compound, space group, method, remark, result
CaLaNiPd, Amm2, DFT-r2SCAN, -, unit-cell volume (Z = 2) 186.1 Å³
B4CoFe3, Pmm2, DFT-r2SCAN, -, unit-cell volume 63.44 Å³; number of atoms in the cell 8; volume per atom 7.930 Å³
GaAlPSb, Pmm2, DFT-PBE, -, unit-cell volume 101.2 Å³; number of formula units Z 1; volume per atom 25.30 Å³
CaO5SiZr, C2/c, DFT-r2SCAN, -, unit-cell volume (32 atoms) 409.6 Å³
CaCuP, P63/mmc, rev-vdW-DF2, -, unit-cell volume 110.9 Å³; number of formula units Z 2
BiIn3Te6, R-3m, r2SCAN+rVV10, -, "unit-cell volume (hexagonal axes, 60 atoms) 1909 Å³"
LiCu2BiS4, I-42m, r2SCAN+SOC, -, unit-cell volume (16 atoms) 334.1 Å³; volume per atom 20.88 Å³
IrMo, P-3m1, PET-OMAD-S (machine-learned potential), -, unit-cell volume (Z = 4) 118.0 Å³; volume per atom 14.74 Å³
Cs3Au2I, Immm, DFT-r2SCAN, -, unit-cell volume 625.8 Å³; number of atoms in the cell 12
Mn2Mo, Fmmm, DFT-r2SCAN, doubtful, unit-cell volume 173.9 Å³; number of formula units Z 4; volume per atom 14.49 Å³
cubic spinel In2O4Zn, -, DFT-PBEsol, -, unit-cell volume (Z = 8) 713.0 Å³
Mg5Cd, Amm2, DFT-PBEsol, -, unit-cell volume (Z = 2) 261.2 Å³
TiSi15C16, P3m1, r2SCANh, -, unit-cell volume 334.4 Å³; number of formula units Z 1
Al7Fe5La, Imm2, DFT-r2SCAN, -, unit-cell volume 394.2 Å³; number of formula units Z 2
Cl7CsFe2, I4/mmm, r2SCAN+U+rVV10, -, unit-cell volume 478.0 Å³; number of atoms in the cell 20
AsInTeZn, R3m, PET-OMAD-S (machine-learned potential), -, "unit-cell volume (hexagonal axes, 12 atoms) 338.4 Å³"
stishovite (O2Si), -, r2SCAN-L, -, unit-cell volume 46.99 Å³; number of formula units Z 2
P2SiZn, Pmn21, DFT-r2SCAN, -, unit-cell volume 152.5 Å³; number of formula units Z 2; volume per atom 19.06 Å³
CdCu2SnTe4, Aem2, DFT-r2SCAN, -, unit-cell volume 973.6 Å³; number of formula units Z 4
Cu14H16Ni15Ti, P4, DFT-r2SCAN, -, unit-cell volume 366.2 Å³; number of atoms in the cell 46
B6Mn4O15, P1, PBE+U, -, unit-cell volume (25 atoms) 301.8 Å³; volume per atom 12.07 Å³
Al2LaMgPt2, P-3m1, DFT-HSE06, -, unit-cell volume 118.1 Å³; number of formula units Z 1; volume per atom 19.69 Å³
CoFeP, P-62m, DFT-r2SCAN, -, unit-cell volume (9 atoms) 96.75 Å³
CrFeIr6, P4/mmm, DFT-r2SCAN, -, unit-cell volume (8 atoms) 110.4 Å³